DFT results

formula	space group	case	theory	remark	result
MgRh2Si	#123	-	r²SCAN	-	Rh 4d partial density of states at the Fermi level per eV per Rh atom 0.48; Si 3p partial density of states at the Fermi level per eV per Si atom 0.23
NiAs-type AlAs	#194	substitutional germanium on the aluminum site (GeAl), 1-in-24 replacement	r²SCAN-L	doubtful: it includes the strain energy of another functional's geometry	substitution energy E_sub 1.28 eV
Ba2HfS4	#11	-	r²SCAN+rVV10 shifted to the HSE06 gap	-	RI at 589 nm (along b) 2.27; refractive index n for 589 nm light polarised at 7° to the c axis 2.29; RI at 589 nm (almost normal to the bc plane) 2.31
Co2NiSn3	#12	-	BEEF-vdW	-	density of states N(E) averaged over approximately E_F ± 0.2 eV 0.724 states/eV per atom